DFT results

When 4H-SiC in P63mc is calculated with DFT-HSE06, the computed band gap is 3.2 eV. Experiment gives it a band gap of 3.26 eV (4H, indirect).

We ran DFT-r2SCAN on a CaRe gate electrode on a-Al2O3 (remark: a learned potential made the glass; this method failed a lab check: effective work function on HfO₂) and found that its effective workfunction Φ_eff is 3.266 eV.

We ran DFT-PBEsol on a (0 0 1) slab of orthorhombic MgLa2 in Cmcm (5.7 Å slab) and found that its computed band gap is 0.0 eV.

When I41md NbAs(001) on Pm-3n Nb3Pt(100) is calculated with r2SCAN+rVV10, the minimum interfacial distance is 2.50 angstrom.

We ran DFT-r2SCAN on orthorhombic LaMg3Ag in Pnma and found that its EFG Vzz (La) is -7.30 ×10²¹ V/m², its (Vxx − Vyy)/Vzz at the La site is 0.96, its magnitude of CQ(La) is 36.4 MHz and its highest-frequency La NQR line is 7.02 MHz.

We ran DFT-r2SCAN on hexagonal RhIr2Zn3Ga3 in P-62m and found that its unscreened plasma energy of the conduction electrons is 5.55 eV, its minimum unscreened ħω_p over polarizations is 3.93 eV, its energy of the lowest plasmon mode is 17.87 eV, its plasmonic quality factor −ε1/ε2 at 633 nm is 0.14, its αs (opaque sample) is 38 % and its visible light transmission (VLT) through a 10 nm film is 32 %.

When BaCe2FeS5 in I4/mcm is calculated with DFT-r2SCAN, the energy above the convex hull is 6 meV atom⁻¹, the atomization energy per atom is 5.30 eV atom⁻¹ and the calculated density is 4.94 g/cm3.

We ran r2SCAN+rVV10 on cubic Y2S3 in Ia-3 and found that its NN Y–S separation is 2.73 angstrom.